## AgBi8Cu7O8Se2S6 (Pm, no. 6)
r2SCAN+rVV10 results
net magnetisation per formula unit: 0.00 Bohr magnetons

## Ta2PdSi (I4/mcm, no. 140)
DFT-PBE results
net magnetisation per formula unit: 0.00 Bohr magnetons